compound	space group	system	functional	remark	configurational energy relative to the ordered P3m1 structure containing 12% unlike pairs [meV/atom]
hexagonal CMoNTa	P63mc, no. 186	P3m1 configuration, 25% heteroatomic pairs	PET-MAD-S 1.6 (machine-learned potential)	doubtful: a label or description may not fit the structure that was computed	-14.24